Cd$_3$Se$_2$Te in P3m1, no. 156 | PBEsol+D3(BJ) | unit cell volume 173.4 Å³ | number of atoms in the cell 6 | volume per atom 28.89 Å³
Sc$_2$RuIn in P4/mmm, no. 123 | PBEsol | volume of the unit cell 75.20 Å³ | number of atoms in the cell 4 | volume per atom 18.80 Å³
IrB in Cmcm | PBEsol | volume of the unit cell (Z = 4) 82.03 Å³
WMoO$_6$ in P4/nmm, no. 129 | PBE | cell volume 231.5 Å³ | number of formula units Z 2
Au$_5$In$_2$ in C2/m, no. 12 | r2SCAN | cell volume (14 atoms) 273.4 Å³
CsTl$_2$ScCl$_6$ in F$\bar{4}$3m, no. 216 | r²SCAN+rVV10 | cell volume 1287 Å³ | number of atoms in the cell 40
YPdP in P6$_3$/mmc, no. 194 | PBEsol | volume of the unit cell (6 atoms) 109.6 Å³ | volume per atom 18.27 Å³
tetragonal CeCu2Si2 in I4/mmm | rVV10 | cell volume V (Z = 2) 166.9 Å³
zinc-blende SiGe in F-43m | PBEsol | unit-cell volume (8 atoms) 170.0 Å³
ordered TiIn$_{1.5}$Al$_{1.5}$ in Pmmm, no. 47 | MACE-MPA-0 (machine-learned potential) | unit cell volume 146.0 Å³ | number of atoms in the cell 8
CeReIn$_5$ in P4/mmm, no. 123 | LDA | unit cell volume (7 atoms) 158.0 Å³ | volume per atom 22.58 Å³
Tl2TiO3 in Pnma | PBEsol | unit cell volume 470.0 Å³ | number of atoms in the cell 24 | volume per atom 19.59 Å³
Zn2HgSe3 in P1 | r2SCAN | unit cell volume 270.5 Å³ | number of formula units Z 2
Mg$_2$Ga$_2$O$_3$ in P$\bar{3}$m1, no. 164 | r2SCAN | conventional cell volume 746.5 Å³ | number of atoms in the cell 63
Nb$_3$Ni$_4$ in I4/mmm, no. 139 | MACE-MPA-0 (machine-learned potential) | volume of the conventional unit cell (Z = 2) 196.9 Å³ | volume per atom 14.06 Å³
rock-salt CaS in Fm-3m | PBE+D3(BJ) | volume of the conventional unit cell 180.8 Å³ | number of formula units Z 4
Cs$_2$Hg$_6$S$_7$ in P4$_2$nm, no. 102 | vdW-DF3-opt2 | unit cell volume 828.0 Å³ | number of atoms in the cell 30 | volume per atom 27.60 Å³
NaCO3 in R-3c | MS2 | unit cell volume (hexagonal axes) 373.0 Å³ | number of atoms in the cell 30
TaTi$_5$C$_4$ in P3m1, no. 156 | HSE06 | volume of the unit cell 122.8 Å³ | number of formula units Z 1
Cs$_2$LiCeF$_6$ in Fm$\bar{3}$m, no. 225 | r²SCAN+U | conventional cell volume 714.4 Å³ | number of atoms in the cell 40
MgO in Fm$\bar{3}$m, no. 225 | LDA | unit-cell volume 73.36 Å³ | number of atoms in the cell 8
Y$_{27}$Ge$_{53}$ in C2, no. 5 | r2SCAN | conventional cell volume (160 atoms) 3506 Å³
Cu$_4$PtNi$_2$Al in R$\bar{3}$m, no. 166 | MACE-MPA-0 (machine-learned potential) | unit-cell volume (hexagonal axes, 24 atoms) 297.6 Å³
IrNi$_2$Si$_6$ in Immm, no. 71 | PBE | unit cell volume (Z = 2) 253.2 Å³